DFT results

Ba2Mn(PO4)2 (P21/c) | r2SCAN+U | electrons per atom (filled shells, O 2p) 5.2 | band centre from the valence band top (filled shells, O 2p) -3.52 eV
BaCaPt2 (P-6m2) | r2SCAN | unscreened plasma energy of free electrons 2.19 eV | least unscreened plasma energy over polarisations 1.90 eV | lowest plasmon 7.40 eV | sunlight absorbed by an opaque piece 57 % | daylight through a 10 nm film 59 % | width of hyperbolic range 0.00 eV
Sr2Pb3GeSb3As (Cm) | r2SCAN | highest zone-centre vibration of the computed cell 167.0 cm⁻¹ | energy of mixing from Sr2Ge4Sb3As and Sr2Pb4Sb3As in the Cm structure -1.109 meV/atom
wurtzite AlN (P63mc), Ag on Al's site | r2SCAN with HSE06 band edges | transition level above valence band (0/-1) 1.98 eV | transition level below conduction band (0/-1) 3.62 eV | transition level above valence band (-1/-2) 2.77 eV | transition level below conduction band (-1/-2) 2.83 eV
IrPt3Cu2Au2As (Amm2) | r2SCAN+rVV10 | shear modulus 47 GPa | Young's modulus 131 GPa
Sr2Bi2Se5 (P-3m1), 300 K | r2SCAN+rVV10 | lattice thermal conductivity (a) 2.6 W/(m K) | lattice thermal conductivity (b) 2.6 W/(m K) | lattice thermal conductivity (c) 0.75 W/(m K)
HfTa(AsO4)3 (R3c) | r2SCAN | volume 16.5 Å³ per atom
pseudocubic Si3P4(110) surface (P-43m), terminated by SiP2 over P | r2SCAN | work function 5.22 eV
Sc4HfN5 (Immm) | r2SCAN | unscreened plasma energy of free electrons 4.49 eV | least unscreened plasma energy over polarisations 4.14 eV | lowest plasmon 1.66 eV | width of clear window above plasmon 0.97 eV | sunlight absorbed by an opaque piece 53 % | daylight through a 10 nm film 92 %
Sc6WO12 (R-3) | r2SCAN | compliances at 0 K (S11 + S12) 3.14 1/TPa | compliances at 0 K (S13) -1.15 1/TPa | compliances at 0 K (S33) 3.98 1/TPa
RbKThCl6 (P-31c) | r2SCAN+rVV10 | band centre from the valence band top (filled shells, Th 5f) -0.60 eV | electrons per atom (filled shells, Cl 3p) 5.5 | band centre from the valence band top (filled shells, Cl 3p) -0.82 eV
Hf4TiVN4 (Cm) | PBEsol | formation energy -1.55 eV per atom
ZrCoSi (Pnma), neutral Zr vacancy, Zr-rich | r2SCAN | formation energy 4.23 eV
Pb4Se2TeS (Cm) | PBEsol | volume 28.9 Å³ per atom
AgCuAl2Te4 (I-4) | r2SCAN+rVV10 and r2SCAN | elastic constant (C16) 0.1 GPa
MgPtSi(301) surface (Pnma) | r2SCAN | surface energy 1.23 J/m²
NpTaO6 (C2/m) | r2SCAN | mean Bader basin volume (Np) 13.3 Å³ | mean Bader basin volume (Ta) 9.1 Å³ | mean Bader basin volume (O) 15.7 Å³
melt-quenched amorphous Fe0.64Ta0.16P0.2 | r2SCAN (remark: a learned potential made the glass; this method failed its lab check) | vibrational thermal conductivity at 300 K 0.59 W/(m K)
Co4NiPt (Pmmm) | r2SCAN with spin–orbit coupling | magnetic anisotropy constant 3.23 MJ/m³ | magnetic anisotropy energy 0.28 meV per magnetic atom | magnetic anisotropy field 5.5 T | magnetic hardness parameter 1.38 | bound on the energy product 426 kJ/m³ | spin magnetisation 1.46 T
VRu4Si3 (P4/mmm) | r2SCAN | mean Bader charge (V) 1.18 e | mean Bader charge (Ru) -0.82 e | mean Bader charge (Si) 0.70 e
Ag2O3 (010) [Fdd2]/LaAlO3 (11-20) [R-3c] heterointerface, lattice match 2 | r2SCAN+rVV10 with HSE06 band edges | valence offset (film less substrate) -0.0791 eV | conduction offset (film less substrate) -3.62 eV
Fe5B2P (I4/mcm), (110) surface, ending in B over Fe4B2 | r2SCAN | work function 5.01 eV
TiNi6In (P-6m2) | r2SCAN | volume 12.0 Å³ per atom
K3Si(NO3)F6 (P63/mmc) | r2SCAN | highest polar longitudinal frequency 1429 cm-1
NpOBr2 (Cm) | r2SCAN+rVV10 | hole density of states mass 11 m_e | effective density of valence states at 300 K 9.5e+20 per cm³ | distance to the next valence band of its spin 0.17 eV
Ca2Cu2SbAs (P-6m2) | PET-OMAD-S (machine-learned potential) | elastic constant C44 32.63 GPa | Poisson's ratio (Hill average) 0.233 | longitudinal speed of sound in a polycrystal 4.583 km/s | transverse speed of sound in a polycrystal 2.704 km/s | elastic Debye temperature 323.4 K
iron(III) selenide (C2/m) | r2SCAN | elastic constant (C44) 29.7 GPa | elastic constant (C55) 29.2 GPa | elastic constant (C66) 22.9 GPa | elastic constant (C15) 3.6 GPa | elastic constant (C25) -4.9 GPa | elastic constant (C35) 2.3 GPa
FeGeO2 (P4/nmm), cell parameters taken from SnGeO2 | PBEsol+DMFT | calculated band gap 1.27 eV
TiSi deposited on Ge (111) | r2SCAN with HSE06 band edges | electron barrier 0.397 eV | hole barrier 0.256 eV
C8H8O4Zn (P-1), holes | HSE06 with spin–orbit coupling (remark: The holes are so heavy that they may hop rather than move in bands, which the calculation assumes) | Seebeck coefficient at 300 K (doping 1e+18 per cm³) 717 μV/K | Seebeck coefficient at 300 K (doping 1e+19 per cm³) 518 μV/K | Seebeck coefficient at 300 K (doping 1e+20 per cm³) 320 μV/K | Seebeck coefficient at 300 K (doping 1e+21 per cm³) 119 μV/K
Li2BaSe2 (P-3m1) | r2SCAN | shear modulus 24 GPa | Young's modulus 58 GPa
InGa2N3 (Cmc21), native nitrogen interstitial (N_i) | HSE06 | transition level above valence band (+2/+1) 0.39 eV | transition level below conduction band (+2/+1) 1.78 eV | transition level above valence band (+1/0) 1.70 eV | transition level below conduction band (+1/0) 0.46 eV